tetragonal Sr2GeO4 (space group #139), at 300 K by DFT-r2SCAN → phonon frequency below which 50% of the heat is carried for a grain size of 100 nm 105 1/cm, phonon frequency below which 90% of the heat is carried for a grain size of 100 nm 365 1/cm
orthorhombic CrCuSrS3 (space group #63), at 600 K by DFT-r2SCAN → phonon frequency below which 50% of the heat is carried for a grain size of 100 nm 73 1/cm, phonon frequency below which 90% of the heat is carried for a grain size of 100 nm 181 1/cm
tetragonal MnNdSbO (space group #129), at 300 K by DFT-r2SCAN → phonon frequency below which 50% of the heat is carried for a grain size of 100 nm 75 1/cm, phonon frequency below which 90% of the heat is carried for a grain size of 100 nm 341 1/cm
groatite (NaCaMn2H2P3O12), at 300 K by r²SCAN+U → phonon frequency below which 50% of the heat is carried for a grain size of 100 nm 65 1/cm, phonon frequency below which 90% of the heat is carried for a grain size of 100 nm 207 1/cm
trigonal IrTiBaO6 (space group #149), at 600 K by DFT-r2SCAN → phonon frequency below which 50% of the heat is carried for a grain size of 100 nm 51 1/cm, phonon frequency below which 90% of the heat is carried for a grain size of 100 nm 153 1/cm
triclinic ZrHf7O16 (space group #1), at 300 K by DFT-r2SCAN → phonon frequency below which 50% of the heat is carried for a grain size of 100 nm 81 1/cm, phonon frequency below which 90% of the heat is carried for a grain size of 100 nm 354 1/cm
rhombohedral K2ZrB2O6 (space group #166), at 600 K by DFT-r2SCAN → phonon frequency below which 50% of the heat is carried for a grain size of 100 nm 84 1/cm, phonon frequency below which 90% of the heat is carried for a grain size of 100 nm 273 1/cm
tetragonal ZrK4Te4 (space group #137), at 300 K by r²SCAN+rVV10 → phonon frequency below which 50% of the heat is carried for a grain size of 100 nm 22 1/cm, phonon frequency below which 90% of the heat is carried for a grain size of 100 nm 57 1/cm
tetragonal AlZn2CuS4 (space group #121), at 300 K by DFT-r2SCAN → phonon frequency below which 50% of the heat is carried for a grain size of 100 nm 58 1/cm, phonon frequency below which 90% of the heat is carried for a grain size of 100 nm 119 1/cm
Rb3AuSi4 (space group Pmmn), at 300 K by DFT-r2SCAN → phonon frequency below which 50% of the heat is carried for a grain size of 100 nm 33 1/cm, phonon frequency below which 90% of the heat is carried for a grain size of 100 nm 92 1/cm
orthorhombic MoGaMgO4 (space group #74), at 600 K by r²SCAN+U → phonon frequency below which 50% of the heat is carried for a grain size of 100 nm 110 1/cm, phonon frequency below which 90% of the heat is carried for a grain size of 100 nm 238 1/cm
rhombohedral Sr2TeSe (space group #166), at 600 K by r²SCAN+rVV10 → phonon frequency below which 50% of the heat is carried for a grain size of 100 nm 66 1/cm, phonon frequency below which 90% of the heat is carried for a grain size of 100 nm 115 1/cm
Bi2NiO6 (space group Pnnm), at 300 K by r²SCAN+U → phonon frequency below which 50% of the heat is carried for a grain size of 100 nm 76 1/cm, phonon frequency below which 90% of the heat is carried for a grain size of 100 nm 150 1/cm
orthorhombic MoBa2O5 (space group #33), at 600 K by DFT-r2SCAN → phonon frequency below which 50% of the heat is carried for a grain size of 100 nm 45 1/cm, phonon frequency below which 90% of the heat is carried for a grain size of 100 nm 307 1/cm
rhombohedral HfSe2 (space group #166), at 600 K by r²SCAN+rVV10 → phonon frequency below which 50% of the heat is carried for a grain size of 100 nm 52 1/cm, phonon frequency below which 90% of the heat is carried for a grain size of 100 nm 109 1/cm
monoclinic SnRhCa2O6 (space group #14), at 600 K by DFT-r2SCAN → phonon frequency below which 50% of the heat is carried for a grain size of 100 nm 86 1/cm, phonon frequency below which 90% of the heat is carried for a grain size of 100 nm 243 1/cm
tetragonal NbRhO4 (space group #109), at 600 K by DFT-r2SCAN → phonon frequency below which 50% of the heat is carried for a grain size of 100 nm 114 1/cm, phonon frequency below which 90% of the heat is carried for a grain size of 100 nm 275 1/cm
rhombohedral Hf3Rb2OF12 (space group #166), at 300 K by DFT-r2SCAN → phonon frequency below which 50% of the heat is carried for a grain size of 100 nm 51 1/cm, phonon frequency below which 90% of the heat is carried for a grain size of 100 nm 167 1/cm
trigonal RbGeIO6 (space group #149), at 600 K by DFT-r2SCAN → phonon frequency below which 50% of the heat is carried for a grain size of 100 nm 94 1/cm, phonon frequency below which 90% of the heat is carried for a grain size of 100 nm 314 1/cm
hexagonal WTiZnBa3O9 (space group #186), at 600 K by DFT-r2SCAN → phonon frequency below which 50% of the heat is carried for a grain size of 100 nm 60 1/cm, phonon frequency below which 90% of the heat is carried for a grain size of 100 nm 294 1/cm
trigonal U2NiO6 (space group #150), at 300 K by r²SCAN+U → phonon frequency below which 50% of the heat is carried for a grain size of 100 nm 58 1/cm, phonon frequency below which 90% of the heat is carried for a grain size of 100 nm 144 1/cm
rhombohedral MnZnF6 (space group #148), at 600 K by r²SCAN+U → phonon frequency below which 50% of the heat is carried for a grain size of 100 nm 69 1/cm, phonon frequency below which 90% of the heat is carried for a grain size of 100 nm 238 1/cm
orthorhombic Ca3GeO (space group #62), at 600 K by DFT-r2SCAN → phonon frequency below which 50% of the heat is carried for a grain size of 100 nm 107 1/cm, phonon frequency below which 90% of the heat is carried for a grain size of 100 nm 305 1/cm
ilmenite-type ZnSiO3 (space group #148), at 300 K by DFT-r2SCAN → phonon frequency below which 50% of the heat is carried for a grain size of 100 nm 115 1/cm, phonon frequency below which 90% of the heat is carried for a grain size of 100 nm 448 1/cm